Calculated properties

Q: What does DFT (r2SCAN) give for monoclinic RhAgCo14 [Cm, #8]?
A: The cell volume (Z = 2) is 363.5 Å³ and the volume per atom is 11.36 Å³.

Task: estimate the DFT (r2SCAN) result for cation-ordered rocksalt NbLi3O4.
Answer: cell volume (Z = 8) 591.9 Å³ and volume per atom 9.249 Å³

Task: estimate the DFT (r2SCAN) result for Y5Ga3 [P63/mcm].
Answer: cell volume (16 atoms) 424.3 Å³

Task: estimate the r2SCAN+rVV10 result for Cs2RbBi2Cl9 [P321].
Answer: cell volume (14 atoms) 458.8 Å³ and volume per atom 32.77 Å³

Q: What does DFT-PBEsol give for PtRhCu10 [C2/m]?
A: The cell volume (24 atoms) is 285.2 Å³.

Task: estimate the DFT-PBEsol result for TiVO4 [P-421m].
Answer: cell volume 119.8 Å³ and number of formula units Z 2

Q: What does SevenNet-0 (machine-learned potential) give for monoclinic ZnSr2NSb [P21/m, #11]?
A: The cell volume (Z = 2) is 254.9 Å³.

Q: What does DFT-PBEsol give for rhombohedral ordered Si0.5Ge0.5 [R-3m, #166]?
A: The cell volume (hexagonal axes, 24 atoms) is 512.3 Å³.

Q: What does PET-MAD-S 1.6+D3(BJ) (machine-learned potential) give for monoclinic AlGaYN3 [Cc, #9]?
A: The cell volume (Z = 4) is 304.6 Å³ and the volume per atom is 12.69 Å³.

Q: What does OFR2 give for Au4SnSb [C2/m]?
A: The cell volume is 248.6 Å³ and the number of formula units Z is 2.

Q: What does DFT-PBEsol give for Ge2SbAuTe5 [P3m1]?
A: The cell volume is 237.8 Å³ and the number of formula units Z is 1.

Task: estimate the DFT (r2SCAN) result for monoclinic V4C3 [C2/m, #12].
Answer: cell volume 138.7 Å³ and number of atoms in the cell 14

Q: What does r2SCAN+rVV10 give for monoclinic RhCuCsBr6 [C2, #5]?
A: The cell volume is 598.5 Å³, the number of atoms in the cell is 18 and the volume per atom is 33.25 Å³.

Task: estimate the DFT (r2SCAN) result for trigonal Mo2Nb3TiC3 [P3m1, #156].
Answer: cell volume (9 atoms) 120.1 Å³

Q: What does r2SCAN+rVV10 give for trigonal SnAlN [P3m1, #156]?
A: The cell volume is 236.8 Å³ and the number of atoms in the cell is 15.

Q: What does DFT-PBEsol give for hexagonal Mo2CrTi3N6 [P-6, #174]?
A: The cell volume is 119.8 Å³ and the number of atoms in the cell is 12.

Q: What does PW91 give for antifluorite K2Se?
A: The cell volume is 458.5 Å³ and the number of formula units Z is 4.

Q: What does AM05 give for tetragonal Rh2Al [I4/mmm, #139]?
A: The cell volume is 80.43 Å³, the number of formula units Z is 2 and the volume per atom is 13.40 Å³.

Q: What does r2SCAN+rVV10 give for cubic HgCaCs2Cl6 [Fm-3m, #225]?
A: The cell volume is 1209 Å³, the number of atoms in the cell is 40 and the volume per atom is 30.23 Å³.

Task: estimate the DFT-PBE result for tetragonal In2CuTi [P4/mmm, #123].
Answer: cell volume 73.08 Å³ and number of formula units Z 1

Task: estimate the DFT-PBE result for rhombohedral SnHfO4 [R-3m, #166].
Answer: cell volume (hexagonal axes, 18 atoms) 201.7 Å³

Task: estimate the DFT (r2SCAN) result for hexagonal ZnPd2Ti [P63/mmc, #194].
Answer: cell volume 125.8 Å³ and number of formula units Z 2

Task: estimate the DFT-PBEsol result for cubic GaOsNbCa [F-43m, #216].
Answer: cell volume (16 atoms) 264.9 Å³ and volume per atom 16.56 Å³

Q: What does DFT-PBEsol give for tetragonal GaAuAgTi [P4/nmm, #129]?
A: The cell volume is 131.5 Å³, the number of atoms in the cell is 8 and the volume per atom is 16.44 Å³.

Q: What does DFT (r2SCAN) give for LaNi2H6 [P6/mmm]?
A: The cell volume is 75.24 Å³ and the number of atoms in the cell is 9.

Task: estimate the r2SCAN+rVV10 result for KEuPSe4 [Pnma].
Answer: cell volume 803.3 Å³ and number of formula units Z 4

Q: What does TPSS give for cubic BeO [F-43m, #216]?
A: The cell volume (8 atoms) is 55.69 Å³ and the volume per atom is 6.961 Å³.

Q: What does DFT (r2SCAN) give for tetragonal Os3V2 [I4/mmm, #139]?
A: The cell volume (10 atoms) is 137.9 Å³.

Task: estimate the PET-OMAD-S (machine-learned potential) result for rhombohedral ordered GaAs0.4Sb0.6 [R-3m, #166].
Answer: cell volume (hexagonal axes, 30 atoms) 639.5 Å³

Q: What does DFT (r2SCAN) give for monoclinic Ga6In5 [C2/m, #12]?
A: The cell volume (Z = 2) is 486.2 Å³.

Q: What does DFT (r2SCAN) give for orthorhombic Ga2S3 [Imm2, #44]?
A: The cell volume (Z = 2) is 218.7 Å³ and the volume per atom is 21.87 Å³.

Q: What does DFT-PBE give for orthorhombic Ti2LuKO6 [Amm2, #38]?
A: The cell volume (20 atoms) is 243.2 Å³ and the volume per atom is 12.16 Å³.